DFT results

[r²SCAN] TiZn2GeO6 in R3: unit-cell volume (hexagonal axes) = 302.4 Å³, number of atoms in the cell = 30
[HSE] YHOSe in P2_1/m: unit-cell volume = 134.1 Å³, number of atoms in the cell = 8
[r²SCAN+rVV10] ReCsH2Cl8 in P-1: conventional cell volume = 291.2 Å³, number of formula units Z = 1
[r²SCAN+rVV10] NbS2Cl2 in Cmce: unit cell volume = 872.8 Å³, number of formula units Z = 8
[GGA-PBEsol] Cs2PoBr6 in Fm-3m: unit cell volume (Z = 4) = 1319 Å³
[r²SCAN+SOC] Au6InSn intermetallic in P-6m2: unit cell volume = 152.0 Å³, number of atoms in the cell = 8
[SevenNet-0 (machine-learned potential)] strontium zinc fluoride SrZn2F6 in P-31m: volume of the conventional unit cell (Z = 1) = 132.9 Å³
[GGA-PBE] scandium indium gallium nitride ScInGaN3 in P2_1/m: unit cell volume (12 atoms) = 137.7 Å³